1. Sc3SbTe2 [R-3m]: r2SCAN+rVV10 cell volume (hexagonal axes, 18 atoms) 455.4 Å³
2. BiTeS₂ [C2, monoclinic]: r2SCAN+D3(BJ) cell volume 479.3 Å³, number of formula units Z 4
3. K₃CeF₇ [Pmn2₁, orthorhombic]: r2SCAN+U cell volume (Z = 2) 388.1 Å³, volume per atom 17.64 Å³
4. NiTi₁₁O₂₄ [Immm, orthorhombic]: r2SCAN+U cell volume (Z = 2) 742.3 Å³, volume per atom 10.31 Å³
5. SrPtSn2Si [I4mm]: MS1 cell volume (10 atoms) 232.3 Å³
6. BiSb₃O₂Se₄ [Cm, monoclinic]: PBEsol cell volume (Z = 2) 458.4 Å³, volume per atom 22.92 Å³
7. TiNb₂O₆ [P4₂/mnm, tetragonal]: r²SCAN cell volume (18 atoms) 203.9 Å³, volume per atom 11.33 Å³
8. ZnHgI4 [P-4m2]: PBE+D3(BJ) cell volume 226.5 Å³, number of formula units Z 1
9. elemental nitrogen [P6₃/mmc, hexagonal]: PBEsol+D3(BJ) cell volume 84.40 Å³, number of atoms in the cell 4, volume per atom 21.10 Å³
10. Ti5Ir [P4/mmm]: r²SCAN cell volume (Z = 1) 98.18 Å³, volume per atom 16.36 Å³
11. CaZnSi [P63/mmc]: HISS cell volume 127.9 Å³, number of formula units Z 2
12. ScAg5As [P4/mmm]: HSE06 cell volume (Z = 1) 137.6 Å³, volume per atom 19.65 Å³
13. YRhSi [P4/nmm, tetragonal]: optPBE-vdW cell volume (Z = 2) 114.0 Å³
14. LaBiO2Br2 [P4mm]: r2SCAN+D3(BJ) cell volume 125.6 Å³, number of atoms in the cell 6
15. Y₂HfZrZn₁₂ [P6̄m2, hexagonal]: r²SCAN cell volume 270.8 Å³, number of formula units Z 1
16. In₃BSbAs₃ [R3m, rhombohedral]: PET-OMat-S (machine-learned potential) cell volume (hexagonal axes, Z = 3) 643.1 Å³
17. ZnGa₂As₃H₃Se [Cmc2₁, orthorhombic]: r²SCAN cell volume (40 atoms) 771.2 Å³
18. In₃Ga₃S₃Te₂Se [P31m, trigonal]: rVV10 cell volume 341.5 Å³, number of atoms in the cell 12
19. CuBeP [P4/nmm, tetragonal]: r²SCAN cell volume 73.62 Å³, number of atoms in the cell 6
20. Sc2Zn [I4/mmm]: PET-OMat-S (machine-learned potential) cell volume 126.4 Å³, number of atoms in the cell 6
21. Rb₃BS₃ [P2₁/c, monoclinic]: r2SCAN+rVV10 cell volume (Z = 4) 813.1 Å³
22. Cu₄AuAgSn₄ [Pm, monoclinic]: optB88-vdW cell volume 193.7 Å³, number of atoms in the cell 10
23. TlIn₄I₅ [R3̄m, rhombohedral]: HSE06 cell volume (hexagonal axes, Z = 3) 1314 Å³
24. Sn₂Pb₃SeTe₄ [Cm, monoclinic]: PET-MAD-S 1.6 (machine-learned potential) cell volume (20 atoms) 665.3 Å³
25. CdV₂O₅ [Pmmn, orthorhombic]: PBE+U cell volume (Z = 2) 212.2 Å³
26. tetrapalladium sulfide [P4̄2₁c, tetragonal]: r²SCAN cell volume 149.0 Å³, number of atoms in the cell 10
27. IrCo₅Ni [Cm, monoclinic]: SevenNet-l3i5 (machine-learned potential) cell volume 163.9 Å³, number of atoms in the cell 14, volume per atom 11.71 Å³
28. Sn3Si2 [R3m]: PBE cell volume (hexagonal axes) 887.4 Å³, number of atoms in the cell 30
29. Al2AsP [P-4m2]: PBE cell volume 88.96 Å³, number of formula units Z 1, volume per atom 22.24 Å³
30. HfPd₂Au [Pmmn, orthorhombic]: r²SCAN cell volume (Z = 2) 132.2 Å³, volume per atom 16.53 Å³
31. magnesium dicarbide [P4₂/mnm, tetragonal]: r²SCAN cell volume 76.44 Å³, number of atoms in the cell 6
32. ThBi [P6₃/mmc, hexagonal]: PBEsol cell volume (4 atoms) 135.6 Å³